Computed values

Crystal; Symmetry; Functional; Unit-cell volume (4 atoms) [Å³]; Volume per atom [Å³]
NaNbS₂; P6̄m2, No. 187; r²SCAN+rVV10; 71.16; 17.79